DFT results

Ga<sub>3</sub>AlSbAs<sub>3</sub> in No. 6 by HISS → cell volume 191.2 Å³, number of formula units Z 1
marcasite-type OsAs<sub>2</sub> by r²SCAN+D3 → unit cell volume 101.0 Å³, number of formula units Z 2, volume per atom 16.83 Å³
Ba-Cu-Sn compound BaCu<sub>9</sub>Sn<sub>4</sub> in No. 140 by r2SCAN meta-GGA → unit cell volume (Z = 4) 940.2 Å³
L12 Pd<sub>3</sub>Au by DFT (PBEsol) → unit cell volume (4 atoms) 60.41 Å³
Ti6MoCu in Pmmm by MACE-MPA-0 (machine-learned potential) → cell volume V (8 atoms) 128.7 Å³
Ca2Ag2ZrSe4S in Cm by r2SCAN meta-GGA → unit cell volume 471.6 Å³, number of formula units Z 2
CsTlCu2Se2 in P4mm by r2SCAN meta-GGA → volume of the unit cell (Z = 1) 153.7 Å³
Fe5Ga3Al2 in C2/m by MACE-MPA-0 (machine-learned potential) → cell volume 254.0 Å³, number of formula units Z 2, volume per atom 12.70 Å³